Calculated properties

alpha-divanadium pentoxide (No. 59), carriers: holes | PBEsol, with HSE06's band energies | full-matrix-element hole mobility along the axis where it is largest 12 cm²/Vs | μ(m*_DOS/m_0)^(3/2) for holes 75 cm²/Vs | hole transport relaxation time τ_h 10 fs | magnitude of the Seebeck coefficient at a hole concentration of 10¹⁸ cm⁻³ in that model 640 μV/K | acoustic scattering fraction of the p-type resistivity ρ_ac/ρ (nearest 5%) 15 % | valence-band DOS mass m*_DOS based on HSE06 band energies 5.02 mₑ